formula & symmetry & functional & result \\
\hline
Co$_2$Cu$_5$Ni$_5$ & No. 12 & GGA-PBEsol & volume of the unit cell 258.2 Å³; number of formula units Z 2 \\
TlPF6 & R-3 & r²SCAN & unit-cell volume (hexagonal axes, Z = 3) 345.3 Å³ \\
cerussite (PbCO3) & Pnma & B3LYP & unit cell volume (20 atoms) 284.8 Å³; volume per atom 14.24 Å³ \\
Ba$_2$TaMoO$_6$ & No. 225 & r2SCANh & unit cell volume 550.0 Å³; number of atoms in the cell 40 \\